Calculated properties

According to PBEsol, SnSi4 in Imma has a lowest zone-centre optic mode frequency (negative when imaginary) of 43.36 1/cm, a coefficient of linear expansion at 300 K averaged over the three principal axes of 0.947 ppm/°C, a Grüneisen constant γ at 300 K of 0.144, an isobaric heat capacity C_p at T = 300 K of 105.90 J/(mol K) and an entropy at 298.15 K of 131.70 J/(mol K).